DFT results

With DFT-PBEsol, we obtain for W6AlSiC4 in P-6m2 a cell volume (Z = 1) of 145.1 Å³. With DFT-HSE06, we obtain for Si7Ge9 in P3m1 a conventional cell volume of 345.1 Å³, a number of formula units Z of 1 and a volume per atom of 21.57 Å³. With r²SCAN+rVV10, we obtain for Cs2FeNiH6 in Fm-3m a volume of the conventional unit cell (Z = 4) of 582.8 Å³. Calculations on cochromite (CoCr2O4) with PET-OMat-S (machine-learned potential) yield a unit cell volume (Z = 8) of 611.2 Å³. Calculations on SmNi2As2 in I4/mmm with r²SCAN+rVV10 yield a conventional cell volume of 160.8 Å³ and a number of formula units Z of 2. With DFT-r2SCAN, we obtain for Cu7O3 in Pmmm a conventional cell volume (80 atoms) of 884.0 Å³. With DFT-PBEsol, we obtain for Rh2GaAs in Pmc2_1 a unit cell volume of 119.7 Å³ and a number of formula units Z of 2. Calculations on CoNiCu in Imm2 with DFT-PBEsol yield a cell volume (Z = 2) of 64.62 Å³. With DFT-r2SCAN, we obtain for Ti5SiAs2 in I4/mcm a cell volume V (32 atoms) of 491.2 Å³ and a volume per atom of 15.35 Å³. Calculations on Nb2Pd8Ga in Immm with DFT-r2SCAN yield a cell volume V of 343.6 Å³ and a number of atoms in the cell of 22. Calculations on MgGaInSe2STe in P1 with DFT-PBEsol yield a cell volume of 189.4 Å³ and a number of formula units Z of 1. With DFT-r2SCAN, we obtain for Hf2GeC MAX phase a unit cell volume of 126.6 Å³ and a number of atoms in the cell of 8. With DFT-r2SCAN, we obtain for Y2Sc2GaN5 in Immm a unit cell volume of 250.4 Å³ and a number of formula units Z of 2. With PET-OMat-S (machine-learned potential), we obtain for Li2O in Pn-3m a cell volume of 72.96 Å³ and a number of atoms in the cell of 6. With DFT-r2SCAN, we obtain for BaBS3 in P1 a unit cell volume of 257.8 Å³, a number of formula units Z of 2 and a volume per atom of 25.78 Å³. Calculations on AuIn5S4Se4 in P-42m with DFT-r2SCAN yield a unit cell volume (14 atoms) of 381.8 Å³ and a volume per atom of 27.27 Å³.